DFT results

[DFT-r2SCAN] Ti5GaAl4 (P4/mmm): SC gap = 0.039 meV, London length λ_L = 48 nm, coherence length = 1700 nm, phonon-enhanced Sommerfeld coefficient = 24 mJ/(K² mol of formula units), electronic density of states N(E_F) for both spin directions = 0.75 per eV per atom, unscreened plasma energy ħω_pl = 4.9 eV
[DFT-r2SCAN] CaAl4 (I4/mmm): SC gap = 0.052 meV, London length λ_L = 50 nm, coherence length = 2300 nm, phonon-enhanced Sommerfeld coefficient = 4.6 mJ/(K² mol of formula units), electronic density of states N(E_F) for both spin directions = 0.27 per eV per atom, unscreened plasma energy ħω_pl = 4.7 eV
[PBEsol + SOC] Sc3RuPt2Ga3 (P-62m): SC gap = 0.17 meV, relative width of the superconducting gap distribution = 41 %, London length λ_L = 88 nm, coherence length = 220 nm, phonon-enhanced Sommerfeld coefficient = 20 mJ/(K² mol of formula units), electronic density of states N(E_F) for both spin directions = 0.63 per eV per atom
[PBEsol + SOC] Sr2Au3ZnGe4 (P-4m2): SC gap = 0.21 meV, relative width of the superconducting gap distribution = 23 %, London length λ_L = 56 nm, coherence length = 410 nm, phonon-enhanced Sommerfeld coefficient = 14 mJ/(K² mol of formula units), electronic density of states N(E_F) for both spin directions = 0.37 per eV per atom
[DFT-r2SCAN] Ta5Se2 (I4/mmm): SC gap = 0.90 meV, relative width of the superconducting gap distribution = 100 %, London length λ_L = 75 nm, coherence length = 46 nm, phonon-enhanced Sommerfeld coefficient = 21 mJ/(K² mol of formula units), electronic density of states N(E_F) for both spin directions = 0.69 per eV per atom
[PBEsol + SOC] In3SbTe2 (Immm): SC gap = 0.033 meV, London length λ_L = 40 nm, coherence length = 5100 nm, phonon-enhanced Sommerfeld coefficient = 5.9 mJ/(K² mol of formula units), electronic density of states N(E_F) for both spin directions = 0.30 per eV per atom, unscreened plasma energy ħω_pl = 5.9 eV
[DFT-r2SCAN] CaMgGa (P-62m): SC gap = 0.016 meV, London length λ_L = 56 nm, coherence length = 5000 nm, phonon-enhanced Sommerfeld coefficient = 5.7 mJ/(K² mol of formula units), electronic density of states N(E_F) for both spin directions = 0.59 per eV per atom, unscreened plasma energy ħω_pl = 4.1 eV
[DFT-r2SCAN] tetratin triphosphide (R-3m): SC gap = 0.082 meV, London length λ_L = 50 nm, coherence length = 1500 nm, phonon-enhanced Sommerfeld coefficient = 6.4 mJ/(K² mol of formula units), electronic density of states N(E_F) for both spin directions = 0.27 per eV per atom, unscreened plasma energy ħω_pl = 4.8 eV